{"formula": "Ni2Si on a Si(100) substrate, with interfacial Se", "xc": "r2SCAN meta-GGA", "interface energy [J/m²]": 1.08}
{"formula": "Ag on a 3C-SiC(110) substrate", "xc": "r2SCAN meta-GGA", "interface energy [J/m²]": 2.60}
{"formula": "TiB2 on an AlN(000-1) substrate", "xc": "r2SCAN meta-GGA", "interface energy [J/m²]": 2.50}
{"formula": "YC2 on a β-Ga2O3(-201) substrate", "xc": "r2SCAN meta-GGA", "interface energy [J/m²]": -1.78}
{"formula": "Zr on an AlAs(110) substrate", "xc": "r2SCAN meta-GGA", "interface energy [J/m²]": -0.61}
{"formula": "Be on an AlAs(001) substrate", "xc": "r2SCAN meta-GGA", "interface energy [J/m²]": 1.67}
{"formula": "EuSi2 on a Si(100) substrate", "xc": "r2SCAN meta-GGA", "interface energy [J/m²]": 1.22}
{"formula": "ZrAg on 6H-SiC(0001)", "xc": "r2SCAN meta-GGA", "interface energy [J/m²]": 1.64}